DFT results

[WC] copper aluminum ditelluride [Pmn2₁]: mean atomic volume = 27.6 Å³/atom
[r2SCAN+rVV10] a-Ti₀.₅₄Nb₀.₄Hf₀.₀₆O₂.₂ (remark: a learned potential made the glass; this method failed its lab check; its conductivities tend to be low): vibrational thermal conductivity at 600 K in the Allen–Feldman model = 1.17 W m⁻¹ K⁻¹
[DFT-r2SCAN] Nd2Fe17N3 [R-3m]: principal component of the electric field gradient at the nitrogen site = -2.32 ×10²¹ V/m², nitrogen electric field gradient (EFG) asymmetry parameter = 0.02, magnitude of the N quadrupole coupling constant = 1.15 MHz, highest zero-field quadrupole resonance frequency of the N nuclei = 0.866 MHz
[DFT-r2SCAN] orthorhombic SRO, (120) face: vacuum work function = 4.24 eV [experimental value: SrRuO3 (Pnma): work function 5.3 eV (approximate value)]
[G0W0+BSE] SrCd₂F₆ [P3̄1m]: binding energy of the first direct exciton = 1.631 eV, energy of the first bright exciton = 6.461 eV, RI at 589 nm (incl. excitons) = 1.515
[DFT-r2SCAN] Li2Tl [Cmcm]: CIELAB lightness = 78, CIELAB red-green coordinate a* = 6, CIE 1976 b* coordinate = 4, chroma (C*ab) = 7
[r2SCAN+rVV10] CrPSe₄ [P1̄]: number of electrons in occupied 3d states per Cr atom = 4.7, centroid of the occupied Cr 3d PDOS (E_VBM = 0) = -2.05 eV, number of electrons in occupied 3p states per P atom = 3.0, number of electrons in occupied 4p states per Se atom = 4.4, centroid of the occupied Se 4p PDOS (E_VBM = 0) = -2.77 eV
[HSE12] ScTiPtGa [P4mm]: min. optical phonon freq. at Γ (imag. as negative) = 97.45 cm-1
[DFT-HSE06] K6Cd3O [C2/m]: E_f = -0.28 eV/atom
[r2SCAN+rVV10] chalcopyrite CuBS₂(110)/rhombohedral MoS₂(0001): ideal work of separation = 0.28 J/m2, shortest nearest-neighbour distance across the interface = 3.30 Å, dipole potential step across the interface = -0.14 eV
[DFT-r2SCAN] Sr2Ru3O8 [C2/m], (31-1) surface, ending in O over O and Ru: magnetic moment within the atomic spheres of the uppermost Ru atoms = 0.85 μ_B
[DFT-r2SCAN] Co₈Rh [I4/mmm]: d(log moment)/d(log volume) = 0.48, bulk modulus B = 205 GPa